First-principles data

## TiSn2Se6 (C2/m), -3% biaxial strain in the (001) plane
PBEsol+DMFT results
electronic heat capacity coefficient γ: 4.743 mJ/(mol K²)

## Ti3S2Se4 (P3m1), -1% biaxial strain in the (0001) plane
PBEsol+DMFT results
electronic heat capacity coefficient γ: 5.103 mJ/(mol K²)

## BaNi2Si (Pmmn), (100) surface, 4.0 Å film
PBEsol+DMFT results
electronic heat capacity coefficient γ: 4.496 mJ/(mol K²)

## YSb3S6 (P21/m)
r²SCAN+rVV10 results
isochoric heat capacity (50 K): 72 J/(mol K)
isochoric heat capacity (100 K): 148 J/(mol K)
isochoric heat capacity (200 K): 212 J/(mol K)
isochoric heat capacity (298 K): 231 J/(mol K)
isochoric heat capacity (600 K): 245 J/(mol K)
isochoric heat capacity (1000 K): 248 J/(mol K)

## Y2CSe (R-3m)
DFT (r2SCAN) results
isochoric heat capacity (50 K): 20.8 J/(mol K)
isochoric heat capacity (100 K): 53.6 J/(mol K)
isochoric heat capacity (200 K): 80.8 J/(mol K)
isochoric heat capacity (298 K): 90.0 J/(mol K)
isochoric heat capacity (600 K): 97.2 J/(mol K)
isochoric heat capacity (1000 K): 98.8 J/(mol K)

## CrCu4Sn (F-43m)
DFT (r2SCAN) results
energy above hull: 34 meV/atom
cohesive energy: 3.69 eV/atom
states at Fermi level: 0.29 per eV per atom
unenhanced Sommerfeld coefficient: 4.14 mJ/(mol K²)
density: 8.51 g/cm³
formation energy with spin-orbit coupling: 0.036 eV/atom

## MgTiN2 (Pnma)
DFT (r2SCAN) results
vibrational entropy (50 K): 1.2 J/(mol K)
vibrational entropy (100 K): 8.0 J/(mol K)
vibrational entropy (200 K): 31.2 J/(mol K)
vibrational entropy (298 K): 55.6 J/(mol K)
vibrational entropy (600 K): 112.8 J/(mol K)
vibrational entropy (1000 K): 160.4 J/(mol K)

## SrCuSbOSe2 (P2_1/m)
DFT (r2SCAN) results
vibrational entropy (50 K): 33.0 J/(mol K)
vibrational entropy (100 K): 90.0 J/(mol K)
vibrational entropy (200 K): 171.6 J/(mol K)
vibrational entropy (298 K): 225.6 J/(mol K)
vibrational entropy (600 K): 325.8 J/(mol K)
vibrational entropy (1000 K): 401.4 J/(mol K)

## Bi2NiZrO6 (P2_1/c)
r²SCAN+U results
vibrational entropy (50 K): 28 J/(mol K)
vibrational entropy (100 K): 79 J/(mol K)
vibrational entropy (200 K): 176 J/(mol K)
vibrational entropy (298 K): 254 J/(mol K)
vibrational entropy (600 K): 412 J/(mol K)
vibrational entropy (1000 K): 536 J/(mol K)

## SrCu2Ga2Al (Cmcm)
DFT (r2SCAN) results
energy above hull: 46 meV/atom
cohesive energy: 3.52 eV/atom
states at Fermi level: 0.20 per eV per atom
unenhanced Sommerfeld coefficient: 2.82 mJ/(mol K²)
density: 5.88 g/cm³

## Ti2VW (F-43m)
DFT (r2SCAN) results
energy above hull: 75 meV/atom
cohesive energy: 5.47 eV/atom
states at Fermi level: 1.20 per eV per atom
unenhanced Sommerfeld coefficient: 11.36 mJ/(mol K²)
density: 8.72 g/cm³
formation energy with spin-orbit coupling: 0.041 eV/atom

## Nb2VFe (P4/mmm)
DFT (r2SCAN) results
energy above hull: 81 meV/atom
cohesive energy: 5.53 eV/atom
states at Fermi level: 0.76 per eV per atom
unenhanced Sommerfeld coefficient: 7.20 mJ/(mol K²)
density: 8.04 g/cm³

## Ba7Ti2Ta4O21 (R-3m)
DFT (r2SCAN) results
vibrational entropy (50 K): 65 J/(mol K)
vibrational entropy (100 K): 228 J/(mol K)
vibrational entropy (200 K): 541 J/(mol K)
vibrational entropy (298 K): 789 J/(mol K)
vibrational entropy (600 K): 1312 J/(mol K)
vibrational entropy (1000 K): 1727 J/(mol K)

## SrSi6N8 (Imm2)
first-order quasi-harmonic phonons in HSE06 (with r²SCAN's k-mesh correction) results
mean linear thermal expansion at 300 K by HSE06: 3.2 10⁻⁶/K
mean linear thermal expansion from 300 to 1000 K by HSE06: 4.6 10⁻⁶/K
mean Grüneisen parameter at 300 K by HSE06: 0.74
thermal pressure coefficient at 300 K by HSE06: 1.51 MPa/K
Reuss bulk modulus at 300 K by HSE06: 154.8 GPa
heat capacity at constant pressure at 300 K by HSE06: 218 J/(mol K)

## Zr2TiPd (P4/mmm)
DFT (r2SCAN) results
energy above hull: 27 meV/atom
cohesive energy: 5.38 eV/atom
states at Fermi level: 0.82 per eV per atom
unenhanced Sommerfeld coefficient: 7.76 mJ/(mol K²)
density: 7.22 g/cm³

## Pb2(C2O4)Cl2 (C2/m)
DFT (r2SCAN) results
isochoric heat capacity (50 K): 69 J/(mol K)
isochoric heat capacity (100 K): 119 J/(mol K)
isochoric heat capacity (200 K): 161 J/(mol K)
isochoric heat capacity (298 K): 182 J/(mol K)
isochoric heat capacity (600 K): 217 J/(mol K)
isochoric heat capacity (1000 K): 234 J/(mol K)

## Hf2ZrPd4As4 (Pm)
DFT (r2SCAN) results
energy above hull: 1 meV/atom
cohesive energy: 5.08 eV/atom
states at Fermi level: 0.09 per eV per atom
unenhanced Sommerfeld coefficient: 2.3 mJ/(mol K²)
density: 9.83 g/cm³
formation energy with spin-orbit coupling: -0.871 eV/atom

## LaRhBN (P4/nmm), (001) surface, 14.9 Å film
PBEsol+DMFT results
electronic heat capacity coefficient γ: 2.252 mJ/(mol K²)

## Mo4CP (I422)
PBEsol+DMFT results
electronic heat capacity coefficient γ: 11.766 mJ/(mol K²)

## SrLa2Au2 (P4/mbm)
DFT (r2SCAN) results
energy above hull: 56 meV/atom
cohesive energy: 3.97 eV/atom
states at Fermi level: 1.21 per eV per atom
unenhanced Sommerfeld coefficient: 14.30 mJ/(mol K²)
density: 8.36 g/cm³
formation energy with spin-orbit coupling: -0.697 eV/atom

## a-(In2O3)0.613(SiO2)0.21(SnO2)0.097(WO3)0.081
r²SCAN+rVV10 results
remark: a learned potential made the glass
vibrational entropy at 300 K: 2.54 k_B per atom
zero-point energy: 68.0 meV/atom

## Mg14ZnFeO16 (Pmmm)
r²SCAN+U results
isochoric heat capacity (50 K): 22 J/(mol K)
isochoric heat capacity (100 K): 150 J/(mol K)
isochoric heat capacity (200 K): 445 J/(mol K)
isochoric heat capacity (298 K): 598 J/(mol K)
isochoric heat capacity (600 K): 739 J/(mol K)
isochoric heat capacity (1000 K): 778 J/(mol K)

## Ca4RuIr2 (C2/m)
DFT (r2SCAN) results
energy above hull: 2 meV/atom
cohesive energy: 4.44 eV/atom
states at Fermi level: 0.26 per eV per atom
unenhanced Sommerfeld coefficient: 4.27 mJ/(mol K²)
density: 6.69 g/cm³
formation energy with spin-orbit coupling: -0.307 eV/atom

## LiCa2PdN (P4/mmm)
DFT (r2SCAN) results
energy above hull: 71 meV/atom
cohesive energy: 3.60 eV/atom
states at Fermi level: 0.017 per eV per atom
unenhanced Sommerfeld coefficient: 0.20 mJ/(mol K²)
density: 3.77 g/cm³

## CaBiOsO6 (P-31c)
DFT (r2SCAN) results
energy above hull: 15 meV/atom
cohesive energy: 4.92 eV/atom
states at Fermi level: 0.37 per eV per atom
unenhanced Sommerfeld coefficient: 7.92 mJ/(mol K²)
density: 7.10 g/cm³
formation energy with spin-orbit coupling: -1.591 eV/atom

## Co2Ni3Ag (P4/mmm), +1.5% biaxial strain in the (001) plane, other dimensions held
PBEsol+DMFT results
electronic heat capacity coefficient γ: 191.58 mJ/(mol K²)

## C14 Laves phase EuMg2
DFT (r2SCAN) results
energy above hull: 0.0 meV/atom
cohesive energy: 1.99 eV/atom
states at Fermi level: 0.69 per eV per atom
unenhanced Sommerfeld coefficient: 4.89 mJ/(mol K²)
density: 3.81 g/cm³

## a-Si0.58Al0.3Zr0.12O1.023N0.551
r²SCAN+rVV10 results
remark: a learned potential made the glass
vibrational entropy at 300 K: 1.56 k_B per atom
zero-point energy: 98.6 meV/atom

## FeCo6Rh (Amm2)
DFT (r2SCAN) results
energy above hull: 54 meV/atom
cohesive energy: 4.82 eV/atom
states at Fermi level: 0.60 per eV per atom
unenhanced Sommerfeld coefficient: 11.36 mJ/(mol K²)
density: 9.25 g/cm³

## MgFeF4 (Cmmm)
r²SCAN+U results
vibrational entropy (50 K): 6.6 J/(mol K)
vibrational entropy (100 K): 30.0 J/(mol K)
vibrational entropy (200 K): 85.8 J/(mol K)
vibrational entropy (298 K): 131.4 J/(mol K)
vibrational entropy (600 K): 226.8 J/(mol K)
vibrational entropy (1000 K): 300.6 J/(mol K)

## MgIr4Si6 (I-42m)
DFT (r2SCAN) results
energy above hull: 74 meV/atom
cohesive energy: 5.91 eV/atom
states at Fermi level: 0.11 per eV per atom
unenhanced Sommerfeld coefficient: 3.0 mJ/(mol K²)
density: 9.11 g/cm³
formation energy with spin-orbit coupling: -0.602 eV/atom

## NiMn2O4 (Imma)
r²SCAN+U results
isochoric heat capacity (50 K): 11.9 J/(mol K)
isochoric heat capacity (100 K): 44.1 J/(mol K)
isochoric heat capacity (200 K): 102.2 J/(mol K)
isochoric heat capacity (298 K): 133.0 J/(mol K)
isochoric heat capacity (600 K): 162.4 J/(mol K)
isochoric heat capacity (1000 K): 170.1 J/(mol K)